FeTiTe in F-43m; PBEsol+DMFT at 600 K with a fixed double counting, paramagnetic; energy gap from paramagnetic DMFT: 0.9 eV; largest instantaneous local magnetic moment along one axis from DMFT: 1.64 Bohr magnetons; largest dynamically screened local magnetic moment along a single axis in the paramagnetic phase (DMFT): 0.00 Bohr magnetons
NbCo2 in I4/mmm, double counting: fixed, bands: r2scan, kelvin: 300; r²SCAN+DMFT at 300 K with a fixed double counting, paramagnetic; energy gap from paramagnetic DMFT: 0.0 eV; largest dynamically screened local magnetic moment along a single axis in the paramagnetic phase (DMFT): 0.51 Bohr magnetons; largest instantaneous local magnetic moment along one axis from DMFT: 1.72 Bohr magnetons; vs experiment: NbCo2 (MgCu2 type, Fd-3m): band gap 0 eV (a metal, no gap)
ZrTi3As4 in P3m1; PBEsol+DMFT at 600 K with a fixed double counting, paramagnetic; energy gap from paramagnetic DMFT: 0.0 eV; m*/m_DFT from DMFT: 1.20; Sommerfeld parameter γ per f.u. in dynamical mean-field theory (DMFT): 9.6 mJ/(mol K²); equal-time local moment from DMFT: 1.627 Bohr magnetons; long-time local moment from DMFT: 0.13 Bohr magnetons
TiVPd2Si2 in P21/m, double counting: fixed, bands: pbesol, kelvin: 600; PBEsol+DMFT at 600 K with a fixed double counting, paramagnetic; energy gap from paramagnetic DMFT: 0.0 eV; m*/m_DFT from DMFT: 1.68; Sommerfeld parameter γ per f.u. in dynamical mean-field theory (DMFT): 20.4 mJ/(mol K²); largest dynamically screened local magnetic moment along a single axis in the paramagnetic phase (DMFT): 0.99 Bohr magnetons; largest instantaneous local magnetic moment along one axis from DMFT: 2.17 Bohr magnetons
Mg3Mn2O5 in R-3m, double counting: following, bands: pbesol, kelvin: 600; PBEsol+DMFT at 600 K with no U on the anions, paramagnetic; energy gap from paramagnetic DMFT: 2.4 eV; largest dynamically screened local magnetic moment along a single axis in the paramagnetic phase (DMFT): 4.79 Bohr magnetons; largest instantaneous local magnetic moment along one axis from DMFT: 4.81 Bohr magnetons
Rh2Al9 in P21/c; PBEsol+DMFT at 600 K with a fixed double counting, paramagnetic; energy gap from paramagnetic DMFT: 0.0 eV; m*/m_DFT from DMFT: 1.01; Sommerfeld parameter γ per f.u. in dynamical mean-field theory (DMFT): 6.4 mJ/(mol K²); largest instantaneous local magnetic moment along one axis from DMFT: 1.09 Bohr magnetons; largest dynamically screened local magnetic moment along a single axis in the paramagnetic phase (DMFT): 0.00 Bohr magnetons
Fe17Ni12 in I-43m; r²SCAN+DMFT at 600 K with a fixed double counting, paramagnetic; energy gap from paramagnetic DMFT: 0.0 eV; largest instantaneous local magnetic moment along one axis from DMFT: 2.73 Bohr magnetons; largest dynamically screened local magnetic moment along a single axis in the paramagnetic phase (DMFT): 2.46 Bohr magnetons
CaCo3O6 in Cmcm, double counting: following, bands: pbesol, kelvin: 600; PBEsol+DMFT at 600 K with no U on the anions, paramagnetic; energy gap from paramagnetic DMFT: 0.0 eV; m*/m_DFT from DMFT: 1.39; Sommerfeld parameter γ per f.u. in dynamical mean-field theory (DMFT): 28.7 mJ/(mol K²); largest dynamically screened local magnetic moment along a single axis in the paramagnetic phase (DMFT): 0.29 Bohr magnetons; largest instantaneous local magnetic moment along one axis from DMFT: 1.27 Bohr magnetons
Mg3CoNiAl in F-43m, double counting: fixed, bands: r2scan, kelvin: 600; r²SCAN+DMFT at 600 K with a fixed double counting, paramagnetic; energy gap from paramagnetic DMFT: 0.0 eV; m*/m_DFT from DMFT: 1.30; Sommerfeld parameter γ per f.u. in dynamical mean-field theory (DMFT): 15.4 mJ/(mol K²); largest dynamically screened local magnetic moment along a single axis in the paramagnetic phase (DMFT): 0.30 Bohr magnetons; largest instantaneous local magnetic moment along one axis from DMFT: 1.38 Bohr magnetons
Mg3VO4 in Cmmm, double counting: following, kelvin: 600; r²SCAN+DMFT at 600 K, paramagnetic; energy gap from paramagnetic DMFT: 3.6 eV; largest dynamically screened local magnetic moment along a single axis in the paramagnetic phase (DMFT): 2.91 Bohr magnetons; largest instantaneous local magnetic moment along one axis from DMFT: 2.98 Bohr magnetons